DFT results

C₈H₁₂Li₂N₂O₁₃ (space group P2₁/m)
functional: r²SCAN+rVV10
electron effective mass mn* (density of states): 3.7 m_0
conduction band effective density of states Nc at 300 K: 1.8e+20 cm⁻³
CB1–CB2 separation: 0.10 eV
hole mass: 13 m_0
hole density-of-states effective mass: 11 m_0
effective density of states at the valence band edge at 300 K: 8.7e+20 cm⁻³

Fe₂GeP (space group P2₁/c)
functional: r²SCAN
44 component of the elastic stiffness tensor in Voigt notation: 118 GPa
55 component of the elastic stiffness tensor in Voigt notation: 122 GPa
66 component of the elastic stiffness tensor in Voigt notation: 90.3 GPa
15 component of the elastic stiffness tensor in Voigt notation: 4.4 GPa
25 component of the elastic stiffness tensor in Voigt notation: 10.8 GPa
35 component of the elastic stiffness tensor in Voigt notation: 1.1 GPa